1. Ni₃Co₂Fe (P2₁/m, monoclinic): DFT-HSE06 calculated band gap 0.00 eV
2. C₁₂H₁₃NO₃ (P2₁, monoclinic): DFT-HSE06 calculated band gap 4.80 eV
3. SnAlMg₄(101) surface (P4/mmm, tetragonal), 3.9 Å thick layer: DFT-PBEsol calculated band gap 0.00 eV
4. Hg₃ZnSTe₃ (Pmm2, orthorhombic): HSE12s calculated band gap 0.30 eV
5. Fe5Ga (Cmmm), -0.8% biaxial strain in the (001) plane: DFT (LDA) calculated band gap 0.00 eV
6. Ga₂SrSe₂S₂ (Fddd, orthorhombic): DFT-HSE06 calculated band gap 3.30 eV
7. InPd₆La₂ (P3̄m1, trigonal): DFT-HSE06 calculated band gap 0.00 eV
8. SrHo2O4 (Pnma): DFT-HSE06 (remark: 4f levels left out) calculated band gap 5.28 eV
9. Ca2MnAlSe5 (Cmc21): DFT-r2SCAN calculated band gap 0.00 eV
10. LuCuO2 (R-3m), (11-20) surface, 5.1 Å film: DFT-HSE06 calculated band gap 2.84 eV
11. MoNb₃S₅Se₃ (P3m1, trigonal): MS-PBEl calculated band gap 0.00 eV
12. Mg15Ti16RuO48 (R3): G0W0 with spin-orbit coupling calculated band gap 2.18 eV